[r2SCAN] monoclinic AuPd2Y3 (P21/m, no. 11): width of hyperbolic range = 0.00 eV, mean interband ε2 from 800 to 2500 nm = 38
[r2SCAN] rhombohedral Ni9Mg2Nd (R-3m, no. 166) (remark: 4f moments left out): log moment slope with log volume = 1.34, hydrostatic bulk modulus = 144 GPa
[r2SCAN] monoclinic La3Si2O8Cl (C2/c, no. 15): highest phonon frequency = 1027 cm-1, highest longitudinal phonon frequency at gamma = 1027 cm-1, mean phonon frequency = 384 cm-1, Debye temperature of the mean phonon frequency = 737 K, widest phonon gap = 247 cm-1, zero point energy = 71.4 meV/atom
[r2SCAN] IrSiTe (P21/c), at 300 K: median free path (heat carriers) = 160 nm, median speed (heat carriers) = 2.6 km/s, median lifetime (heat carriers) = 60 ps
[r2SCAN] monoclinic AlBiS2 (P2/c, no. 13): nearest neighbours (Al–S) = 2.40 Å, nearest neighbours (Bi–S) = 2.80 Å
[r²SCAN+rVV10] Ba2NF(10-14) [R-3m] on top of AlInAs2(100) [P-4m2] [zincblende (110)]: work of separation = 0.84 J/m², shortest distance across = 1.80 Å, interface dipole = -2.09 eV
[r2SCAN] LuH2Br, neutral Lu vacancy defect in a sheet, pure-element reservoirs, 32-atom supercell: defect formation energy = 6.68 eV
[HSE06] tetragonal MnNiTeO6 (P42nm, no. 102): calculated least direct gap = 1.81 eV, calculated band gap with spin-orbit coupling = 1.65 eV
[r²SCAN + spin-orbit coupling] monoclinic TiZr2Pb3O9 (Cm, no. 8): valence spin splitting = 13 meV, valence spin splitting coefficient α = 0.39 eV Å, conduction spin splitting = 10 meV, conduction spin splitting coefficient α = 0.22 eV Å
[N12] Cu3Au-type NiPt3: calculated band gap = 0.00 eV
[HSE06] triclinic CaC2N2SeS (P-1, no. 2): density = 2.539 g/cm³, mean distance to the nearest neighbour = 1.515 Å, lattice constant a = 6.183 Å, lattice constant b = 6.239 Å, lattice constant c = 7.832 Å, mean distance from S to its nearest neighbour = 1.617 Å
[r2SCAN] tetragonal Cu2Hf3Sc (P4mm, no. 99): energy of formation = -0.11 eV per atom
[r2SCAN] tetragonal AlGa2MgCa (I-4m2, no. 119): energy of formation = -0.42 eV per atom
[Meep, on r²SCAN] VAl (P4/mmm): wire-grid extinction ratio at 248 nm = 27.1 dB, wire-grid transmittance at 248 nm = 44 %
[r²SCAN+rVV10] C9H18AgClN6S3 (R3c): electrons per atom (filled shells, Ag 4d) = 9.9, band centre from the valence band top (filled shells, Ag 4d) = -2.26 eV, electrons per atom (filled shells, C 2p) = 2.6, band centre from the valence band top (filled shells, C 2p) = -6.17 eV, electrons per atom (filled shells, N 2p) = 3.8, band centre from the valence band top (filled shells, N 2p) = -6.34 eV
[r²SCAN+U] monoclinic VAlGa2O6 (C2/c, no. 15): electron density of states mass = 14 m_e, effective density of conduction states at 300 K = 1.3e+21 per cm³, distance to the next conduction band of its spin = 0.60 eV, hole mass = 6.6 m_e, hole density of states mass = 5.6 m_e, effective density of valence states at 300 K = 3.4e+20 per cm³
[r2SCAN] cubic osmium diselenide (Pa-3, no. 205): mean on site force constant (Os) = 313 N/m, mean on site force constant (Se) = 233 N/m
[r2SCAN] ZnS(001) with a Cr3Si overlayer: interface energy = 1.86 J/m²
[r2SCAN] hexagonal Sn3Ti3Sc2 (P63/mcm, no. 193): shear modulus = 51 GPa, Young's modulus = 128 GPa
[r²SCAN+rVV10] orthorhombic WBa3P4 (Pbca, no. 61): energy above hull = 0.0 meV/atom, cohesive energy = 4.70 eV/atom, density = 4.67 g/cm³, formation energy with spin-orbit coupling = -1.039 eV/atom
[r2SCAN] monoclinic BiNaP4O12 (P21/c, no. 14): hole mass (at 18° from the normal to the ab plane) = 12 m_e, hole mass (along b) = 12 m_e, hole mass (at 18° from a) = 40 m_e
[r2SCAN] C49 zirconium disilicide, tantalum dissolved at low concentration (remark: it replaces Zr): heat of solution at saturation = 0.77 eV, change of volume = -5.9 Å³ per solute atom
[r²SCAN + spin-orbit coupling] monoclinic Ag2BaSiTe2Se2 (C2, no. 5), free holes (remark: The undoped crystal's own electrons and holes change the coefficient by 10 μV/K or more up to 10¹⁸ per cm³ at 600 K and up to 10¹⁹ at 900 K, and the second set's often at heavier doping and lower temperature too. Those values hang on the gap, and on giving electrons and holes the same relaxation time. r2SCAN usually makes a gap too narrow. HSE06 gives these bands a gap of 0.93 eV): Seebeck coefficient at 600 K (doping 1e+18 per cm³) = 446 μV/K, Seebeck coefficient at 600 K (doping 1e+19 per cm³) = 268 μV/K, Seebeck coefficient at 600 K (doping 1e+20 per cm³) = 104 μV/K
[r²SCAN+U] rhombohedral Mn3NiCu2O8 (R-3m, no. 166): log moment slope with log volume = 0.92, hydrostatic bulk modulus = 172 GPa